Simulation summary

We ran HSE06 + SOC on electron transport in PtZnO3 in R-3, no. 148 and found that its thermoelectric power at 600 K and a carrier density of 1e+18 cm⁻³ is -744 μV K⁻¹, its thermoelectric power at 600 K and a carrier density of 1e+19 cm⁻³ is -545 μV K⁻¹, its thermoelectric power at 600 K and a carrier density of 1e+20 cm⁻³ is -348 μV K⁻¹ and its thermoelectric power at 600 K and a carrier density of 1e+21 cm⁻³ is -156 μV K⁻¹.

When electrons in BaTa2N4 in Cc is calculated with r2SCAN + SOC, the thermoelectric power at 600 K and a carrier density of 1e+18 cm⁻³ is -737 μV K⁻¹, the thermoelectric power at 600 K and a carrier density of 1e+19 cm⁻³ is -539 μV K⁻¹, the thermoelectric power at 600 K and a carrier density of 1e+20 cm⁻³ is -343 μV K⁻¹ and the thermoelectric power at 600 K and a carrier density of 1e+21 cm⁻³ is -159 μV K⁻¹.

We ran HSE06 + SOC on holes in Ba2SrSc2O6 in I4/mmm and found that its thermoelectric power at 600 K and a carrier density of 1e+18 cm⁻³ is 633 μV K⁻¹, its thermoelectric power at 600 K and a carrier density of 1e+19 cm⁻³ is 435 μV K⁻¹, its thermoelectric power at 600 K and a carrier density of 1e+20 cm⁻³ is 240 μV K⁻¹ and its thermoelectric power at 600 K and a carrier density of 1e+21 cm⁻³ is 94 μV K⁻¹.

We ran HSE06 + SOC on electrons in Sc3PbB in Pm-3m and found that its thermoelectric power at 600 K and a carrier density of 1e+18 cm⁻³ is 33 μV K⁻¹, its thermoelectric power at 600 K and a carrier density of 1e+19 cm⁻³ is 32 μV K⁻¹, its thermoelectric power at 600 K and a carrier density of 1e+20 cm⁻³ is 22 μV K⁻¹ and its thermoelectric power at 600 K and a carrier density of 1e+21 cm⁻³ is -41 μV K⁻¹.

When holes in La2SiO5 in P21/c, no. 14 is calculated with HSE06 + SOC (remark: The holes are so heavy that they may hop rather than move in bands, which the calculation assumes), the thermoelectric power at 600 K and a carrier density of 1e+18 cm⁻³ is 840 μV K⁻¹, the thermoelectric power at 600 K and a carrier density of 1e+19 cm⁻³ is 641 μV K⁻¹, the thermoelectric power at 600 K and a carrier density of 1e+20 cm⁻³ is 443 μV K⁻¹ and the thermoelectric power at 600 K and a carrier density of 1e+21 cm⁻³ is 243 μV K⁻¹.

We ran r2SCAN + SOC on electron transport in CdTm2Ge2 in P4/mbm, no. 127 (remark: The undoped crystal's own electrons and holes change the coefficient by 10 μV/K or more up to 10²¹ per cm³ at 300 K, up to 10²¹ at 600 K and up to 10²¹ at 900 K, and the second set's often at heavier doping and lower temperature too. Those values, of which some even have their sign reversed, hang on the overlap, and on giving electrons and holes the same relaxation time. r2SCAN can close a real gap. In the DFT code and without spin-orbit coupling, HSE06 gives these bands no gap) and found that its thermoelectric power at 600 K and a carrier density of 1e+18 cm⁻³ is 3 μV K⁻¹, its thermoelectric power at 600 K and a carrier density of 1e+19 cm⁻³ is 3 μV K⁻¹, its thermoelectric power at 600 K and a carrier density of 1e+20 cm⁻³ is 3 μV K⁻¹ and its thermoelectric power at 600 K and a carrier density of 1e+21 cm⁻³ is 5 μV K⁻¹.

When holes in As2Se2S in R-3m, no. 166 is calculated with HSE06 + SOC, the thermoelectric power at 600 K and a carrier density of 1e+18 cm⁻³ is 651 μV K⁻¹, the thermoelectric power at 600 K and a carrier density of 1e+19 cm⁻³ is 454 μV K⁻¹, the thermoelectric power at 600 K and a carrier density of 1e+20 cm⁻³ is 265 μV K⁻¹ and the thermoelectric power at 600 K and a carrier density of 1e+21 cm⁻³ is 103 μV K⁻¹.

When electrons in Y3Au3Sb4 in I-43d is calculated with r2SCAN + SOC (remark: The undoped crystal's own electrons and holes change the coefficient by 10 μV/K or more up to 10¹⁸ per cm³ at 600 K and up to 10¹⁹ at 900 K, and the second set's often at heavier doping and lower temperature too. Those values hang on the gap, and on giving electrons and holes the same relaxation time. r2SCAN usually makes a gap too narrow. HSE06 gives these bands a gap of 0.86 eV), the thermoelectric power at 600 K and a carrier density of 1e+18 cm⁻³ is -551 μV K⁻¹, the thermoelectric power at 600 K and a carrier density of 1e+19 cm⁻³ is -367 μV K⁻¹, the thermoelectric power at 600 K and a carrier density of 1e+20 cm⁻³ is -196 μV K⁻¹ and the thermoelectric power at 600 K and a carrier density of 1e+21 cm⁻³ is -57 μV K⁻¹.

We ran r2SCAN + SOC on holes in CuScGe in P-62m, no. 189 (remark: The undoped crystal's own electrons and holes change the coefficient by 10 μV/K or more up to 10²¹ per cm³ at 300 K, up to 10²¹ at 600 K and up to 10²¹ at 900 K, and the second set's often at heavier doping and lower temperature too. Those values, of which some even have their sign reversed, hang on the overlap, and on giving electrons and holes the same relaxation time. r2SCAN can close a real gap. HSE06 gives these bands no gap) and found that its thermoelectric power at 600 K and a carrier density of 1e+18 cm⁻³ is -15 μV K⁻¹, its thermoelectric power at 600 K and a carrier density of 1e+19 cm⁻³ is -15 μV K⁻¹, its thermoelectric power at 600 K and a carrier density of 1e+20 cm⁻³ is -15 μV K⁻¹ and its thermoelectric power at 600 K and a carrier density of 1e+21 cm⁻³ is 7 μV K⁻¹.

We ran HSE06 + SOC on electron transport in ZrBr in R-3m, no. 166 and found that its thermoelectric power at 600 K and a carrier density of 1e+18 cm⁻³ is 14 μV K⁻¹, its thermoelectric power at 600 K and a carrier density of 1e+20 cm⁻³ is -90 μV K⁻¹ and its thermoelectric power at 600 K and a carrier density of 1e+21 cm⁻³ is -189 μV K⁻¹.

We ran HSE06 + SOC on electron transport in AuRbTe in Pmma, no. 51 and found that its thermoelectric power at 600 K and a carrier density of 1e+18 cm⁻³ is -487 μV K⁻¹, its thermoelectric power at 600 K and a carrier density of 1e+19 cm⁻³ is -291 μV K⁻¹ and its thermoelectric power at 600 K and a carrier density of 1e+20 cm⁻³ is -116 μV K⁻¹.

When electrons in Ba2GeP2 in P21/c is calculated with HSE06 + SOC, the thermoelectric power at 600 K and a carrier density of 1e+18 cm⁻³ is -603 μV K⁻¹, the thermoelectric power at 600 K and a carrier density of 1e+19 cm⁻³ is -406 μV K⁻¹, the thermoelectric power at 600 K and a carrier density of 1e+20 cm⁻³ is -215 μV K⁻¹ and the thermoelectric power at 600 K and a carrier density of 1e+21 cm⁻³ is -60 μV K⁻¹.

We ran HSE06 + SOC on electron transport in MgNa3HP2O8 in P-1, no. 2 and found that its thermoelectric power at 600 K and a carrier density of 1e+18 cm⁻³ is -490 μV K⁻¹, its thermoelectric power at 600 K and a carrier density of 1e+19 cm⁻³ is -295 μV K⁻¹ and its thermoelectric power at 600 K and a carrier density of 1e+20 cm⁻³ is -122 μV K⁻¹.

We ran HSE06 + SOC on holes in Ni2In-type SrF2 in P63/mmc and found that its thermoelectric power at 600 K and a carrier density of 1e+18 cm⁻³ is 794 μV K⁻¹, its thermoelectric power at 600 K and a carrier density of 1e+19 cm⁻³ is 596 μV K⁻¹, its thermoelectric power at 600 K and a carrier density of 1e+20 cm⁻³ is 399 μV K⁻¹ and its thermoelectric power at 600 K and a carrier density of 1e+21 cm⁻³ is 211 μV K⁻¹.

We ran r2SCAN + SOC on electron transport in inverse spinel Ga2MgO4 in Imma, no. 74 and found that its thermoelectric power at 600 K and a carrier density of 1e+18 cm⁻³ is -423 μV K⁻¹, its thermoelectric power at 600 K and a carrier density of 1e+19 cm⁻³ is -231 μV K⁻¹ and its thermoelectric power at 600 K and a carrier density of 1e+20 cm⁻³ is -80 μV K⁻¹.

We ran HSE06 + SOC on electron transport in CrBaO4 in Pnma, no. 62 (remark: The electrons are so heavy that they may hop rather than move in bands, which the calculation assumes) and found that its thermoelectric power at 600 K and a carrier density of 1e+18 cm⁻³ is -853 μV K⁻¹, its thermoelectric power at 600 K and a carrier density of 1e+19 cm⁻³ is -655 μV K⁻¹, its thermoelectric power at 600 K and a carrier density of 1e+20 cm⁻³ is -456 μV K⁻¹ and its thermoelectric power at 600 K and a carrier density of 1e+21 cm⁻³ is -258 μV K⁻¹.

We ran HSE06 + SOC on electron transport in Nb2TiO7 in Cm, no. 8 and found that its thermoelectric power at 600 K and a carrier density of 1e+18 cm⁻³ is -616 μV K⁻¹, its thermoelectric power at 600 K and a carrier density of 1e+19 cm⁻³ is -418 μV K⁻¹, its thermoelectric power at 600 K and a carrier density of 1e+20 cm⁻³ is -222 μV K⁻¹ and its thermoelectric power at 600 K and a carrier density of 1e+21 cm⁻³ is -47 μV K⁻¹.

When holes in La2Ti3O9 in C2/m is calculated with HSE06 + SOC, the thermoelectric power at 600 K and a carrier density of 1e+18 cm⁻³ is 778 μV K⁻¹, the thermoelectric power at 600 K and a carrier density of 1e+19 cm⁻³ is 580 μV K⁻¹, the thermoelectric power at 600 K and a carrier density of 1e+20 cm⁻³ is 381 μV K⁻¹ and the thermoelectric power at 600 K and a carrier density of 1e+21 cm⁻³ is 185 μV K⁻¹.

When holes in As2Te3O11 in P-1, no. 2 is calculated with HSE06 + SOC, the thermoelectric power at 600 K and a carrier density of 1e+18 cm⁻³ is 727 μV K⁻¹, the thermoelectric power at 600 K and a carrier density of 1e+19 cm⁻³ is 529 μV K⁻¹, the thermoelectric power at 600 K and a carrier density of 1e+20 cm⁻³ is 332 μV K⁻¹ and the thermoelectric power at 600 K and a carrier density of 1e+21 cm⁻³ is 150 μV K⁻¹.

When holes in BiSF in Pnma, no. 62 is calculated with r2SCAN + SOC, the thermoelectric power at 600 K and a carrier density of 1e+18 cm⁻³ is 769 μV K⁻¹, the thermoelectric power at 600 K and a carrier density of 1e+19 cm⁻³ is 571 μV K⁻¹, the thermoelectric power at 600 K and a carrier density of 1e+20 cm⁻³ is 373 μV K⁻¹ and the thermoelectric power at 600 K and a carrier density of 1e+21 cm⁻³ is 182 μV K⁻¹.

When holes in ZnSr2N2 in I4/mmm, no. 139 is calculated with r2SCAN + SOC (remark: The undoped crystal's own electrons and holes change the coefficient by 10 μV/K or more up to 10¹⁸ per cm³ at 900 K, and the second set's often at heavier doping and lower temperature too. Those values hang on the gap, and on giving electrons and holes the same relaxation time. r2SCAN usually makes a gap too narrow. HSE06 gives these bands a gap of 1.64 eV), the thermoelectric power at 600 K and a carrier density of 1e+18 cm⁻³ is 702 μV K⁻¹, the thermoelectric power at 600 K and a carrier density of 1e+19 cm⁻³ is 504 μV K⁻¹, the thermoelectric power at 600 K and a carrier density of 1e+20 cm⁻³ is 308 μV K⁻¹ and the thermoelectric power at 600 K and a carrier density of 1e+21 cm⁻³ is 124 μV K⁻¹.

When holes in monoclinic WZnSr2O6 is calculated with HSE06 + SOC, the thermoelectric power at 600 K and a carrier density of 1e+18 cm⁻³ is 783 μV K⁻¹, the thermoelectric power at 600 K and a carrier density of 1e+19 cm⁻³ is 585 μV K⁻¹, the thermoelectric power at 600 K and a carrier density of 1e+20 cm⁻³ is 389 μV K⁻¹ and the thermoelectric power at 600 K and a carrier density of 1e+21 cm⁻³ is 203 μV K⁻¹.

When electron transport in ordered Cd0.5Zn0.5SiP2 in I-4, no. 82 is calculated with HSE06 + SOC, the thermoelectric power at 600 K and a carrier density of 1e+18 cm⁻³ is -548 μV K⁻¹, the thermoelectric power at 600 K and a carrier density of 1e+19 cm⁻³ is -354 μV K⁻¹, the thermoelectric power at 600 K and a carrier density of 1e+20 cm⁻³ is -190 μV K⁻¹ and the thermoelectric power at 600 K and a carrier density of 1e+21 cm⁻³ is -70 μV K⁻¹.

We ran HSE06 + SOC on electron transport in Ga2SrTe4 in I422, no. 97 and found that its thermoelectric power at 600 K and a carrier density of 1e+18 cm⁻³ is -389 μV K⁻¹, its thermoelectric power at 600 K and a carrier density of 1e+19 cm⁻³ is -200 μV K⁻¹ and its thermoelectric power at 600 K and a carrier density of 1e+20 cm⁻³ is -64 μV K⁻¹.

We ran HSE06 + SOC on electron transport in BaTiAs2O8 in C2/m, no. 12 and found that its thermoelectric power at 600 K and a carrier density of 1e+18 cm⁻³ is -658 μV K⁻¹, its thermoelectric power at 600 K and a carrier density of 1e+19 cm⁻³ is -460 μV K⁻¹, its thermoelectric power at 600 K and a carrier density of 1e+20 cm⁻³ is -263 μV K⁻¹ and its thermoelectric power at 600 K and a carrier density of 1e+21 cm⁻³ is -83 μV K⁻¹.

When holes in ordered SiTe0.5Se1.5 in Cm, no. 8 is calculated with r2SCAN + SOC, the thermoelectric power at 600 K and a carrier density of 1e+18 cm⁻³ is 702 μV K⁻¹, the thermoelectric power at 600 K and a carrier density of 1e+19 cm⁻³ is 503 μV K⁻¹, the thermoelectric power at 600 K and a carrier density of 1e+20 cm⁻³ is 307 μV K⁻¹ and the thermoelectric power at 600 K and a carrier density of 1e+21 cm⁻³ is 120 μV K⁻¹.

When electron transport in ordered Mg0.4Hg0.2Zn0.4Se in I-4m2, no. 119 is calculated with HSE06 + SOC, the thermoelectric power at 600 K and a carrier density of 1e+18 cm⁻³ is -350 μV K⁻¹, the thermoelectric power at 600 K and a carrier density of 1e+19 cm⁻³ is -167 μV K⁻¹ and the thermoelectric power at 600 K and a carrier density of 1e+20 cm⁻³ is -48 μV K⁻¹.

We ran r2SCAN + SOC on holes in PtCs2C2 in P-3m1, no. 164 (remark: The undoped crystal's own electrons and holes change the coefficient by 10 μV/K or more up to 10¹⁸ per cm³ at 900 K, and the second set's often at heavier doping and lower temperature too. Those values hang on the gap, and on giving electrons and holes the same relaxation time. r2SCAN usually makes a gap too narrow. HSE06 gives these bands a gap of 1.53 eV) and found that its thermoelectric power at 600 K and a carrier density of 1e+18 cm⁻³ is 710 μV K⁻¹, its thermoelectric power at 600 K and a carrier density of 1e+19 cm⁻³ is 512 μV K⁻¹, its thermoelectric power at 600 K and a carrier density of 1e+20 cm⁻³ is 312 μV K⁻¹ and its thermoelectric power at 600 K and a carrier density of 1e+21 cm⁻³ is 102 μV K⁻¹.

When holes in Sr2SeO4F2 in C2/c, no. 15 is calculated with HSE06 + SOC, the thermoelectric power at 600 K and a carrier density of 1e+18 cm⁻³ is 726 μV K⁻¹, the thermoelectric power at 600 K and a carrier density of 1e+19 cm⁻³ is 527 μV K⁻¹, the thermoelectric power at 600 K and a carrier density of 1e+20 cm⁻³ is 329 μV K⁻¹ and the thermoelectric power at 600 K and a carrier density of 1e+21 cm⁻³ is 132 μV K⁻¹.

When electron transport in Hf3GeO8 in P-43m, no. 215 is calculated with r2SCAN + SOC, the thermoelectric power at 600 K and a carrier density of 1e+18 cm⁻³ is -710 μV K⁻¹, the thermoelectric power at 600 K and a carrier density of 1e+19 cm⁻³ is -512 μV K⁻¹, the thermoelectric power at 600 K and a carrier density of 1e+20 cm⁻³ is -316 μV K⁻¹ and the thermoelectric power at 600 K and a carrier density of 1e+21 cm⁻³ is -138 μV K⁻¹.

We ran r2SCAN + SOC on electron transport in BaSiN2 in Cmce, no. 64 and found that its thermoelectric power at 600 K and a carrier density of 1e+18 cm⁻³ is -724 μV K⁻¹, its thermoelectric power at 600 K and a carrier density of 1e+19 cm⁻³ is -526 μV K⁻¹, its thermoelectric power at 600 K and a carrier density of 1e+20 cm⁻³ is -330 μV K⁻¹ and its thermoelectric power at 600 K and a carrier density of 1e+21 cm⁻³ is -149 μV K⁻¹.

When holes in CdAg2GeTeSe3 in Cm, no. 8 is calculated with HSE06 + SOC, the thermoelectric power at 600 K and a carrier density of 1e+18 cm⁻³ is 583 μV K⁻¹, the thermoelectric power at 600 K and a carrier density of 1e+19 cm⁻³ is 392 μV K⁻¹, the thermoelectric power at 600 K and a carrier density of 1e+20 cm⁻³ is 220 μV K⁻¹ and the thermoelectric power at 600 K and a carrier density of 1e+21 cm⁻³ is 98 μV K⁻¹.